[r2SCAN+D3(BJ)] ZnAs₂Te (space group R3m): unit cell volume (hexagonal axes) = 297.3 Å³, number of atoms in the cell = 12, volume per atom = 24.78 Å³
[r²SCAN] Cu₃Cd₂O₅ (space group Cmmm): cell volume (20 atoms) = 230.4 Å³, volume per atom = 11.52 Å³
[PET-OMat-S (machine-learned potential)] Fe2BiSbO8 (space group Immm) (remark: not the ground state): volume of the conventional unit cell (24 atoms) = 289.6 Å³
[GGA-PBEsol] mercuric oxide (space group P6₃mc): volume of the conventional unit cell = 68.61 Å³, number of formula units Z = 2
[PET-OMat-S (machine-learned potential)] V₃Mo₅ (space group Im3̄m): unit cell volume = 237.2 Å³, number of formula units Z = 2, volume per atom = 14.83 Å³
[SevenNet-l3i5 (machine-learned potential)] cubic perovskite PbSnO3 (space group Pm-3m): unit-cell volume (Z = 1) = 70.23 Å³, volume per atom = 14.05 Å³
[SCAN] lithium aluminum selenide (space group I4̄2d): unit cell volume (Z = 4) = 370.0 Å³, volume per atom = 23.12 Å³
[MACE-MPA-0 (machine-learned potential)] MgCd₂Sc₆In₃ (space group C2/m): unit-cell volume (24 atoms) = 541.8 Å³, volume per atom = 22.57 Å³
[GGA-PBE] ScPt₃ (space group P6₃/mmc): conventional cell volume = 258.2 Å³, number of atoms in the cell = 16, volume per atom = 16.14 Å³
[vdW-DF] Cd₄ZnSe₂Te₃ (space group R3m): cell volume (hexagonal axes) = 1006 Å³, number of atoms in the cell = 30
[MACE-MPA-0 (machine-learned potential)] W₂P₃ (space group P6̄m2): unit cell volume (Z = 1) = 77.41 Å³
[GGA-PBEsol] Pd₈Bi₃P (space group Cm): volume of the unit cell (Z = 2) = 420.8 Å³
[r²SCAN] Hg₂BeSSe₂ (space group P3m1): conventional cell volume (12 atoms) = 287.6 Å³
[SevenNet-l3i5 (machine-learned potential)] Ni₂Cu₇ (space group P3̄1m): unit cell volume (Z = 1) = 103.2 Å³
[rev-vdW-DF2] WMoTe₄ (space group C2/m): volume of the conventional unit cell (24 atoms) = 609.9 Å³
[GGA-PBE] CaLu₂O₄ (space group Cmcm): conventional cell volume (28 atoms) = 383.0 Å³